First-principles data

With r2SCAN+rVV10, we obtain for TiMnNiSb [P4/nmm, tetragonal] (remark: the magnetic order is undecided) a maximum on-site magnetic moment of 3.31 μB, a net magnetization of 0.42 T, an absolute value of the spin polarization at E<sub>F</sub> of 29 % and a magnetic energy difference ΔE = E<sub>other</sub> − E<sub>FM</sub> (lowest-energy other order) of 2 meV per magnetic atom. Calculations on Ba<sub>2</sub>HgO<sub>3</sub> [P-6m2, hexagonal] with r2SCAN, of the electrons alone yield a Δn of 0.209 and a refractive index (RI) of 1.958.